First-principles data

Compound; Symmetry; Case; Theory; O vacancy formation energy E_vac at the surface [eV]
calcium bismuth gallium oxide Ca2BiGaO6; #14; element: O, face: (1 0 0); r2SCAN; -0.42
double perovskite Ba2NiMoO6; -; element: O, face: (1 1 1), u: Mo 0; r²SCAN+U with 0 eV on Mo; 2.82